Calculated properties

At the DFT-r2SCAN level, LiVSe$_{2}$ [P$\bar{3}$m1] shows a volume of the conventional unit cell of 74.44 Å³ and a number of atoms in the cell of 4.
According to PET-MAD-S 1.6 (machine-learned potential), AuCuSn$_{2}$ [P$\bar{3}$m1] has a volume of the conventional unit cell of 82.87 Å³ and a number of atoms in the cell of 4.
At the DFT-r2SCAN level, TiN [P6$_{3}$/mmc] shows a volume of the conventional unit cell (4 atoms) of 39.28 Å³.
According to revTPSS, Ta3As [Pm-3n] has a volume of the conventional unit cell (Z = 2) of 133.1 Å³.
At the DFT-r2SCAN level, NbVCo [Cmcm] shows a volume of the conventional unit cell (Z = 8) of 330.0 Å³.
According to r2SCAN+rVV10, BeZnAsI [P3m1] has a volume of the conventional unit cell (Z = 1) of 99.20 Å³.
According to SevenNet-0 (machine-learned potential), Nb$_{4}$ZnAlC$_{2}$ [P$\bar{6}$m2] has a volume of the conventional unit cell (8 atoms) of 118.7 Å³.
At the DFT-PBEsol level, Lu2CoIn3 [P63/mmc] shows a volume of the conventional unit cell of 247.4 Å³, a number of formula units Z of 2 and a volume per atom of 20.62 Å³.
According to PET-OMat-S (machine-learned potential), LaNbO$_{4}$ [P$\bar{4}$m2] has a volume of the conventional unit cell of 77.45 Å³ and a number of formula units Z of 1.
According to r2SCAN+U+rVV10, VMoO$_{2}$ [Pc] has a volume of the conventional unit cell of 99.76 Å³ and a number of formula units Z of 2.
At the PET-OMat-S (machine-learned potential) level, K$_{2}$PO$_{3}$F [Pnma] shows a volume of the conventional unit cell of 482.5 Å³, a number of formula units Z of 4 and a volume per atom of 17.23 Å³.
According to DFT-PBEsol, KLaHfNbO6 [F-43m] has a volume of the conventional unit cell (Z = 4) of 531.5 Å³.
At the DFT-r2SCAN level, Na$_{5}$Pt$_{3}$B [P$\bar{6}$2m] shows a volume of the conventional unit cell (9 atoms) of 152.1 Å³.
At the DFT-r2SCAN level, Ta$_{2}$V$_{2}$TiC$_{5}$ [I4/mmm] shows a volume of the conventional unit cell of 203.9 Å³ and a number of atoms in the cell of 20.
At the DFT-PBEsol level, LiAlSe2 [I-42d] shows a volume of the conventional unit cell (16 atoms) of 366.2 Å³ and a volume per atom of 22.89 Å³.
According to DFT-r2SCAN, CuBi$_{3}$O$_{6}$ [P2/m] has a volume of the conventional unit cell of 146.0 Å³ and a number of atoms in the cell of 10.